Simulation summary

| formula | space group | functional | formation energy per atom [eV/atom] |
|---|---|---|---|
| Eu3NpO7 | No. 2 | r²SCAN | -3.32 |
| RbZnRuBr6 | No. 149 | r2SCAN+rVV10 | -0.92 |
| Cu3Cr4O12 | Im-3 | r2SCAN+U | -1.49 |
| ZnSnWSe5 | No. 143 | r2SCAN+rVV10 | -0.54 |
| C19H11Br2NO | No. 2 | r2SCAN+rVV10 | -0.01 |
| perovskite KZnF3 | Pm-3m | optB86b-vdW | -2.70 |
| La2HfO4 | No. 194 | r²SCAN | -3.28 |
| Ba3Ho2P4S16 | Pbcn | PBEsol | -1.22 |